First-principles data

Ca3Al2Si4 in P-3m1; DFT-PBEsol; logarithmically averaged phonon energy ħω_log: 15.8 meV; λ_L (clean limit): 62 nm; intrinsic coherence length ξ_0: 194 nm; spread of SC gap Δ(k) over the FS: 83 %; twice the first moment of the Eliashberg function α²F(ω): 285 meV²
NaAuSi in Imm2; DFT-PBEsol; logarithmically averaged phonon energy ħω_log: 13.3 meV; twice the first moment of the Eliashberg function α²F(ω): 154 meV²
YZr2As3 in P-3m1; DFT-PBEsol; logarithmically averaged phonon energy ħω_log: 16.0 meV; λ_L (clean limit): 59 nm; intrinsic coherence length ξ_0: 1346 nm; twice the first moment of the Eliashberg function α²F(ω): 141 meV²
L12 Mg3In in Pm-3m; DFT-PBEsol; logarithmically averaged phonon energy ħω_log: 13.2 meV; λ_L (clean limit): 29 nm; intrinsic coherence length ξ_0: 9185 nm; twice the first moment of the Eliashberg function α²F(ω): 117 meV²
YSbTe in P4/nmm; DFT-PBEsol; logarithmically averaged phonon energy ħω_log: 11.4 meV; λ_L (clean limit): 57 nm; intrinsic coherence length ξ_0: 2836 nm; twice the first moment of the Eliashberg function α²F(ω): 72 meV²
ThPt2B2C in I4/mmm; DFT-PBEsol; logarithmically averaged phonon energy ħω_log: 19.5 meV; λ_L (clean limit): 55 nm; intrinsic coherence length ξ_0: 42 nm; spread of SC gap Δ(k) over the FS: 72 %; twice the first moment of the Eliashberg function α²F(ω): 1089 meV²
LaTc2Ga2B in P4/mmm; DFT-PBEsol; logarithmically averaged phonon energy ħω_log: 19.5 meV; twice the first moment of the Eliashberg function α²F(ω): 257 meV²
RhH2 in P63mc; DFT-PBEsol; logarithmically averaged phonon energy ħω_log: 23.4 meV; λ_L (clean limit): 41 nm; intrinsic coherence length ξ_0: 4218 nm; twice the first moment of the Eliashberg function α²F(ω): 1565 meV²
Zr2MoPd in P4/mmm; DFT-PBEsol; logarithmically averaged phonon energy ħω_log: 15.5 meV; λ_L (clean limit): 55 nm; intrinsic coherence length ξ_0: 963 nm; twice the first moment of the Eliashberg function α²F(ω): 141 meV²
CuBe4 in P-3m1; DFT-r2SCAN; logarithmically averaged phonon energy ħω_log: 37.9 meV; r2SCAN London penetration depth λ_L in the clean limit: 36 nm; coherence length ξ of the defect-free superconductor calculated with the r2SCAN functional: 2865 nm; electron–phonon coupling constant times mean square phonon energy in r2SCAN: 851 meV²
TaS in P-6m2; DFT-PBEsol; logarithmically averaged phonon energy ħω_log: 16.1 meV; λ_L (clean limit): 38 nm; intrinsic coherence length ξ_0: 68 nm; spread of SC gap Δ(k) over the FS: 60 %; twice the first moment of the Eliashberg function α²F(ω): 437 meV²
HfZrB2 in Amm2; DFT-PBEsol; logarithmically averaged phonon energy ħω_log: 25.2 meV; λ_L (clean limit): 48 nm; intrinsic coherence length ξ_0: 545 nm; spread of SC gap Δ(k) over the FS: 92 %; twice the first moment of the Eliashberg function α²F(ω): 559 meV²
La3Al in Pm-3m; DFT-PBEsol; logarithmically averaged phonon energy ħω_log: 7.4 meV; λ_L (clean limit): 72 nm; intrinsic coherence length ξ_0: 16 nm; spread of SC gap Δ(k) over the FS: 20 %; twice the first moment of the Eliashberg function α²F(ω): 124 meV²
Ca3Ni4In4 in I-43m; DFT-PBEsol; logarithmically averaged phonon energy ħω_log: 11.3 meV; twice the first moment of the Eliashberg function α²F(ω): 57 meV²
Rh3TlSn2 in P6/mmm; DFT-PBEsol; logarithmically averaged phonon energy ħω_log: 11.8 meV; twice the first moment of the Eliashberg function α²F(ω): 58 meV²
TiReTc2 in Fm-3m; DFT-PBEsol; logarithmically averaged phonon energy ħω_log: 17.7 meV; λ_L (clean limit): 52 nm; intrinsic coherence length ξ_0: 39 nm; spread of SC gap Δ(k) over the FS: 51 %; twice the first moment of the Eliashberg function α²F(ω): 334 meV²